Q: What does r²SCAN give for Ta hopping between interstitial positions in anatase TiO2 (space group I41/amd, #141) (+5 charge state) (remark: In r2SCAN a form with the displaced host atom further from the guest, or the host further rearranged, lies up to 0.3 eV below the lowest compact form)?
A: The 3D migration barrier is 2.26 eV.

Task: estimate the r²SCAN+rVV10 result for L12 Pt3Ni (space group Pm-3m, #221) (+6.75% shear deformation between [110] and [001]).
Answer: average DOS within approximately ±0.2 eV of the Fermi level 1.028 states/eV per atom, average electron speed at the Fermi level 3.542 10⁵ m/s, spin polarization ratio near the Fermi energy -30.52 %, maximum spin magnetic moment on a single atom 1.015 μ_B and τ_shear 7.090 GPa

Task: estimate the r²SCAN result for Sc5TaRu6 (space group Cmmm, #65).
Answer: calculated band-gap energy 0.00 eV

Q: What does r²SCAN+U give for Sr4CuRu3O12 (space group I4/mmm, #139)?
A: The mean Bader atomic volume of strontium is 15.8 Å3, the mean Bader atomic volume of copper is 8.0 Å3, the mean Bader atomic volume of ruthenium is 9.7 Å3 and the mean Bader atomic volume of oxygen is 12.0 Å3.

Q: What does r²SCAN give for Ta3NiB7 (space group Cmcm, #63)?
A: The N(EF) including spin-orbit coupling is 0.30 per eV per atom and the cohesive energy with SOC is 6.95 eV atom⁻¹.

Q: What does r²SCAN+rVV10 give for Zr5TiMo12O47Se (space group Cm, #8)?
A: The shear modulus is 20 GPa and the elastic modulus (E) is 48 GPa.

Q: What does GW (G₀W₀@r²SCAN) give for PbPtO4 (space group P2/m, #10) (using the SnPtO4 cell parameters)?
A: The calculated Eg^dir is 1.380 eV.

Task: estimate the HSE06 result for AgCl4F (space group C2/c, #15).
Answer: calculated band-gap energy 2.83 eV

Q: What does r²SCAN give for K3Pu2VS6 (space group C2/m, #12)?
A: The Js is 0.47 T and the P(EF) is 100 %.

Task: estimate the r²SCAN + SOC result for conduction electrons in AgMgAlF6 (space group P-31c, #163).
Answer: maximum S²σ/τ at 300 K 3.1 ×10¹⁰ W/(m K² s) and maximum S²σ/τ at 900 K 17 ×10¹⁰ W/(m K² s)

Task: estimate the r²SCAN result for LaNi2Si3 (space group I4/mmm, #139).
Answer: absorption cross section per particle volume (C_abs/V) for a small sphere immersed in water, 400 to 700 nm 15 μm²/μm³ and absorption cross section per particle volume (C_abs/V) for a small sphere immersed in water, 700 to 1350 nm 7.9 μm²/μm³

Task: estimate the r²SCAN result for RbLiCoMnSe3 (space group C2/m, #12).
Answer: maximum magnetic moment on an individual atom 4.08 μ_B, Js 0.00 T and energy of the lowest non-ferromagnetic order relative to the ferromagnetic state -290.2 meV per magnetic atom

Task: estimate the SCAN+rVV10 result for GeSnC3 (space group R-3m, #166).
Answer: E_f 0.94 eV atom⁻¹

Q: What does r²SCAN+rVV10 give for Ge2Sb2Te5(0001) with a Bi2O2S(110) overlayer?
A: The ideal work of separation (W_sep) is 0.29 J m⁻², the shortest film–substrate distance is 3.30 angstrom and the interface dipole potential is -0.02 eV.

Q: What does r²SCAN+U shifted to the HSE06 gap give for RaCo2(PO4)2 (space group R-3)?
A: The optical absorption edge at 1 μm⁻¹ (direct transitions only) is 4.30 eV, the calculated E_onset − Eg is 0.34 eV, the optical absorption edge at 10 μm⁻¹ (direct transitions only) is 5.72 eV, the α at 589 nm (direct transitions only) is 0.00 per μm and the theoretical maximum power conversion efficiency of a 0.5 μm thick solar cell from direct absorption is 0.0 %.

Q: What does r²SCAN with HSE06 band edges give for SiGe(110) with a W overlayer?
A: The n-type Schottky barrier height is 0.410 eV and the p-type Schottky barrier height is 0.624 eV.

Q: What does r²SCAN+rVV10 give for ScTi2Co2Sb3 (space group Pmn21, #31)?
A: The shear modulus is 65 GPa and the elastic modulus (E) is 165 GPa.

Q: What does vdW-DF3-opt2 give for MgZn3Se4 (space group P-43m, #215)?
A: The lowest ω_opt(Γ) (< 0 if imaginary) is 63.83 cm^-1.

Task: estimate the r²SCAN result for ScZrAl4 (space group F-43m, #216).
Answer: electron-phonon mass enhancement parameter λ 0.112 and electron mean free path λ (300 K) 15.75 nm

Q: What does PBEsol give for Ba2Sr2SbBiO (space group Cm, #8) (2/2 superlattice)?
A: The calculated band-gap energy is 0.72 eV.

Task: estimate the GW (G₀W₀@HSE06) result for Cu2HgSnTeSe3 (space group Cm, #8).
Answer: quasi-particle pole strength at the valence band top 0.70 and quasi-particle pole strength at the conduction band bottom 0.74

Q: What does HSE06 + SOC give for In0.375Ga0.625As0.4375Sb0.5625/In0.1875Al0.8125Sb on InAs(001)?
A: The ΔEc (In0.1875Al0.8125Sb relative to In0.375Ga0.625As0.4375Sb0.5625) is 0.875 eV, the ΔEv (In0.375Ga0.625As0.4375Sb0.5625 relative to In0.1875Al0.8125Sb) is 0.0720 eV, the calculated Eg(In0.375Ga0.625As0.4375Sb0.5625) is 0.323 eV and the calculated Eg(In0.1875Al0.8125Sb) is 1.27 eV.

Task: estimate the LDA result for Sr5Ag (space group P4/mmm, #123) (remark: doubtful: it includes the strain energy of another functional's geometry).
Answer: E_f -0.04 eV atom⁻¹

Task: estimate the r²SCAN result for Zr2Cr4Ni3C3 (space group C2/c, #15).
Answer: nearest-neighbour Cr–C distance 1.96 angstrom, nearest-neighbour Zr–C distance 2.28 angstrom and nearest-neighbour Cr–Ni distance 2.54 angstrom

Q: What does r²SCAN+rVV10 give for BaIrAuBi2 (space group P21/m, #11)?
A: The CIELAB lightness L* is 74, the CIELAB red-green coordinate a* is 0.00, the b* is 3 and the C* value in CIELAB color space is 3.

Task: estimate the r²SCAN result for HfZr2Cu (space group P4/mmm, #123) (under biaxial strain of +1.6% in the (001) plane).
Answer: average DOS within approximately ±0.2 eV of the Fermi level 0.876 states/eV per atom, average electron speed at the Fermi level 2.846 10⁵ m/s, E_strained − E_unstrained 4.628 meV per atom and half-trace of the in-plane stress tensor (compression negative) 2.067 GPa

Q: What does PBEsol give for Au3TaSe4 (space group P-43m, #215)?
A: The volume per atom is 27.1 Å³ per atom.

Q: What does r²SCAN shifted to the HSE06 gap + SOC give for Bi3AlSb2O11 (space group Pc)?
A: The long-wavelength refractive index is 2.23, the electronic contribution to the dielectric constant is 4.98, the n at 589 nm is 2.31, the optical anisotropy Δn in the long-wavelength limit is 0.011, the birefringence at a wavelength of 589 nm is 0.014 and the Abbe number (νd) is 23.

Task: estimate the r²SCAN, from the optical spectrum result for Pt5B2 (space group C2/m, #12).
Answer: free-carrier plasma energy 6.35 eV

Q: What does r²SCAN give for HfPdSi (space group P-62m, #189)?
A: The 5d orbital population per Hf atom (occupied states) is 3.1, the occupied Hf 5d band center relative to the Fermi level is -2.73 eV, the 4d orbital population per Pd atom (occupied states) is 9.2, the occupied Pd 4d band center relative to the Fermi level is -4.00 eV, the 3p orbital population per Si atom (occupied states) is 3.1 and the occupied Si 3p band center relative to the Fermi level is -3.55 eV.

Task: estimate the PBEsol result for K4CdP2 (space group R-3m, #166).
Answer: calculated Eg^dir 0.964 eV

Q: What does r²SCAN give for TiVWAl (space group F-43m)?
A: The Js is 0.024 T and the P(EF) is -16 %.